Calculated properties

1. TaNbMo2O11 [R3m]: PBE+D3(BJ) cell volume V (hexagonal axes, 45 atoms) 704.0 Å³, volume per atom 15.64 Å³
2. tetragonal AgCd2GaSe4 [I-42m, tetragonal]: optB88-vdW unit-cell volume (Z = 2) 449.2 Å³
3. cubic HfGe [Fm-3m, cubic]: PET-OMAD-S (machine-learned potential) unit-cell volume (Z = 4) 154.3 Å³
4. CaLaNi4Ge4 [P4/mmm]: PBEsol conventional cell volume 165.1 Å³, number of atoms in the cell 10
5. monoclinic AgAu4Ga2 [C2/m, monoclinic]: r2SCAN unit cell volume (14 atoms) 251.7 Å³
6. L10 VPt: HISS unit cell volume (Z = 1) 27.46 Å³, volume per atom 13.73 Å³
7. monoclinic PdNb2Se6 [C2/m, monoclinic]: r2SCAN+rVV10 unit-cell volume (18 atoms) 399.8 Å³
8. ZrSiO4 [P2/c]: PBE unit cell volume (12 atoms) 138.1 Å³
9. monoclinic CaMnF5 [C2/c, monoclinic]: r2SCAN+U cell volume V 406.0 Å³, number of formula units Z 4
10. SrAlGe [P-6m2]: PBEsol unit cell volume 74.10 Å³, number of formula units Z 1
11. rhombohedral Hf2C [R-3m, rhombohedral]: HSE06 volume of the conventional unit cell (hexagonal axes, Z = 3) 148.0 Å³, volume per atom 16.45 Å³
12. tetragonal Li3AmO4 [I4/mmm, tetragonal]: r2SCAN volume of the unit cell (Z = 2) 162.1 Å³, volume per atom 10.13 Å³
13. monoclinic KSnClI2 [P21/m, monoclinic]: rVV10 unit cell volume (Z = 2) 356.9 Å³
14. In5N4Sb [I-4]: HSE06 unit-cell volume 362.8 Å³, number of formula units Z 2, volume per atom 18.14 Å³
15. FeCoPtNi [Pmmm]: EAM (force field) unit cell volume 46.91 Å³, number of formula units Z 1
16. SrFe2S4 [I4/m]: r2SCAN unit-cell volume (Z = 2) 313.0 Å³
17. rhombohedral NaGeAs [R3m, rhombohedral]: MS2 unit cell volume (hexagonal axes, Z = 3) 210.2 Å³, volume per atom 23.35 Å³
18. B2 ZrRu [Pm-3m]: AM05 volume of the unit cell (2 atoms) 33.68 Å³
19. AlIn3N4 [P-43m]: PET-OMat-S (machine-learned potential) unit cell volume 116.3 Å³, number of formula units Z 1
20. orthorhombic LaMn2AmO6 [Pmc21, orthorhombic]: r2SCAN+U unit cell volume (20 atoms) 243.4 Å³
21. trigonal ScGe2SbTe5 [P3m1, trigonal]: rev-vdW-DF2 cell volume (9 atoms) 262.5 Å³, volume per atom 29.17 Å³
22. Nb3N2 [R-3c]: r2SCAN cell volume (hexagonal axes, Z = 6) 372.9 Å³
23. tetragonal Rb3MgH5 [I4/mcm, tetragonal]: r2SCAN cell volume (36 atoms) 765.0 Å³
24. hexagonal Mn6PbSn [P-6m2, hexagonal]: r2SCAN conventional cell volume (8 atoms) 139.4 Å³